First-principles data

* Li$_2$CaMgF$_6$ (#146): vdW-DF volume of the unit cell (hexagonal axes, Z = 3) 367.2 Å³, volume per atom 12.24 Å³
* BaMg2F6 (P4/mmm): r²SCAN+rVV10 cell volume (9 atoms) 126.6 Å³, volume per atom 14.07 Å³
* YZn3Al4 (P4/mmm): DFT-PBEsol unit-cell volume (8 atoms) 141.4 Å³
* Rh$_{12}$Si$_5$ (#87): DFT-r2SCAN volume of the conventional unit cell (Z = 2) 460.4 Å³
* CuGaSeS (#9): DFT (LDA) cell volume V (16 atoms) 312.2 Å³
* Hg$_3$Mg$_3$SSe$_5$ (#156): vdW-DF-cx cell volume 336.7 Å³, number of formula units Z 1
* ordered Mg$_{0.75}$Zn$_{0.25}$O (#221): DFT-r2SCAN unit cell volume (8 atoms) 74.98 Å³
* PbTe (#194): DFT-PBEsol unit cell volume 165.9 Å³, number of atoms in the cell 4
* LiVS$_2$ (#164): DFT-PBE (remark: doubtful) unit cell volume (Z = 1) 60.17 Å³
* SrB$_2$O$_4$ (#60): DFT-HSE06 unit cell volume (Z = 4) 348.3 Å³
* Nb$_2$WSi$_2$ (#127): DFT (LDA) unit-cell volume 149.4 Å³, number of atoms in the cell 10, volume per atom 14.94 Å³
* Mg$_3$PdIn$_3$Ge$_2$ (#189): DFT-r2SCAN unit-cell volume (Z = 1) 184.7 Å³, volume per atom 20.52 Å³